First-principles data

When BaMg2Sn2 (P4/nmm) is calculated with r²SCAN, the mean Bader charge on barium atoms is 1.25 e, the mean Bader charge on magnesium atoms is 1.45 e and the mean Bader charge on tin atoms is -2.07 e.

We ran r²SCAN on hafnium rhodium phosphide (Hf₂Rh₅P) (Pbam) and found that its mean Bader charge on hafnium atoms is 1.78 e, its mean Bader charge on rhodium atoms is -0.66 e and its mean Bader charge on phosphorus atoms is -0.28 e.

When C₃₄H₂₈Cl₄Cu₂N₂O₈ (P1̄) is calculated with r²SCAN+rVV10, the mean Bader charge on nitrogen atoms is -1.30 e, the mean Bader charge on hydrogen atoms is 0.08 e, the mean Bader charge on copper atoms is 1.20 e, the mean Bader charge on carbon atoms is 0.25 e, the mean Bader charge on oxygen atoms is -1.21 e and the mean Bader charge on chlorine atoms is -0.24 e.

When the Sc-Ru-Sn compound ScRu₃Sn₂ (P3̄m1) is calculated with r²SCAN, the mean Bader charge on scandium atoms is 1.55 e, the mean Bader charge on ruthenium atoms is -0.84 e and the mean Bader charge on tin atoms is 0.49 e.

When cadmium phosphide (CdP₂) (I4₁22) is calculated with r²SCAN, the mean Bader charge on cadmium atoms is 0.67 e and the mean Bader charge on phosphorus atoms is -0.34 e.

We ran r²SCAN on the Sc-Ru-In-Sn compound Sc₃RuIn₃Sn₂ (P6̄2m) and found that its mean Bader charge on scandium atoms is 1.51 e, its mean Bader charge on ruthenium atoms is -1.45 e, its mean Bader charge on indium atoms is -0.06 e and its mean Bader charge on tin atoms is -1.44 e.

We ran r²SCAN on Ca2MgGa4Al3 (P-4m2) and found that its mean Bader charge on calcium atoms is 1.39 e, its mean Bader charge on magnesium atoms is 1.50 e, its mean Bader charge on gallium atoms is -1.77 e and its mean Bader charge on aluminum atoms is 0.94 e.

When the La-Y-Ir-Al compound LaYIr₂Al (Imm2) is calculated with r²SCAN, the mean Bader charge on lanthanum atoms is 1.37 e, the mean Bader charge on yttrium atoms is 1.71 e, the mean Bader charge on iridium atoms is -2.29 e and the mean Bader charge on aluminum atoms is 1.51 e.

When Y2IrSi (Amm2) is calculated with r²SCAN, the mean Bader charge on yttrium atoms is 1.64 e, the mean Bader charge on iridium atoms is -2.31 e and the mean Bader charge on silicon atoms is -0.97 e.

When the Ba-Pt-Al compound BaPtAl (Pnma) is calculated with r²SCAN, the mean Bader charge on barium atoms is 1.23 e, the mean Bader charge on platinum atoms is -2.60 e and the mean Bader charge on aluminum atoms is 1.37 e.

When barium hafnium zirconium selenide (Ba₂HfZrSe₆) (Fm3̄m) is calculated with r²SCAN+rVV10, the mean Bader charge on barium atoms is 1.56 e, the mean Bader charge on hafnium atoms is 2.11 e, the mean Bader charge on zirconium atoms is 2.06 e and the mean Bader charge on selenium atoms is -1.21 e.

When Cs2Se2Cl (C2/m) is calculated with r²SCAN+rVV10, the mean Bader charge on cesium atoms is 0.83 e, the mean Bader charge on selenium atoms is -0.40 e and the mean Bader charge on chlorine atoms is -0.85 e.

When Cs₅SbO (Immm) is calculated with r²SCAN+rVV10, the mean Bader charge on cesium atoms is 0.66 e, the mean Bader charge on antimony atoms is -1.89 e and the mean Bader charge on oxygen atoms is -1.43 e.

We ran r²SCAN+rVV10 on Rb2PbGeI6 (Fm-3m) and found that its mean Bader charge on rubidium atoms is 0.89 e, its mean Bader charge on lead atoms is 0.96 e, its mean Bader charge on germanium atoms is 0.76 e and its mean Bader charge on iodine atoms is -0.59 e.

We ran r²SCAN on Na2HgCdF8 (P-1) and found that its mean Bader charge on sodium atoms is 0.91 e, its mean Bader charge on mercury atoms is 1.68 e, its mean Bader charge on cadmium atoms is 1.63 e and its mean Bader charge on fluorine atoms is -0.64 e.

We ran r²SCAN on the Ca-Au-Al compound Ca₃Au₈Al₃ (C2/m) and found that its mean Bader charge on calcium atoms is 1.47 e, its mean Bader charge on gold atoms is -1.24 e and its mean Bader charge on aluminum atoms is 1.85 e.